| compound | space group | case | functional | volume strain ε$_{V}$ [%] |
|---|---|---|---|---|
| Ba$_{2}$SrLu$_{4}$O$_{9}$ | R32, No. 155 | pressure: 20 GPa | DFT (r2SCAN) | -12.07 |
| SrAlB2O6 | R-3 | at 4 GPa | DFT (r2SCAN) | -3.745 |
| Al$_{2}$PSb | R3m, No. 160 | pressure: 2 GPa | DFT (r2SCAN) | -2.715 |